Computed values

With LDA, we obtain for the cesium cadmium gallium selenide CsCd2GaSe4 in #121 (remark: doubtful: a reported test of magnetic order or of stability may not show what is said of it) a cell volume V of 447.1 Å³ and a number of formula units Z of 2.

Calculations on gamma-MgAgSb with r2SCAN yield a cell volume V of 276.1 Å³ and a number of atoms in the cell of 12.

With PBEsol, we obtain for the vanadium zinc nitride V3Zn2N in #213 a cell volume V (24 atoms) of 272.6 Å³ and a volume per atom of 11.36 Å³.

With r2SCAN, we obtain for YRh2Pt5Al4 in I4/mmm a cell volume V (24 atoms) of 358.8 Å³.

With r2SCAN, we obtain for HfNiPt2 in P4/mmm a cell volume V of 60.12 Å³ and a number of formula units Z of 1.

Calculations on intermetallic Rh3Co3Al2 in #6 with r2SCAN (remark: doubtful: the cell isn't fully relaxed) yield a cell volume V of 101.7 Å³, a number of formula units Z of 1 and a volume per atom of 12.71 Å³.

Calculations on Ga2PBi in #122 with HSEsol yield a cell volume V of 394.6 Å³ and a number of formula units Z of 4.

Calculations on intermetallic TiMo in #38 with BEEF-vdW yield a cell volume V (16 atoms) of 257.5 Å³ and a volume per atom of 16.09 Å³.

With r2SCAN, we obtain for Cu2HgGeSe2Te2 in #42 a cell volume V of 829.5 Å³ and a number of formula units Z of 4.

Calculations on the cobalt germanide Co7Ge in #63 with r2SCAN yield a cell volume V (32 atoms) of 361.0 Å³.

With r²SCAN+rVV10, we obtain for KGaSi2O6 leucite in #88 a cell volume V of 2354 Å³ and a number of formula units Z of 16.

Calculations on Cd2ZnSeTe2 in #44 with LDA yield a cell volume V (Z = 2) of 346.1 Å³ and a volume per atom of 28.84 Å³.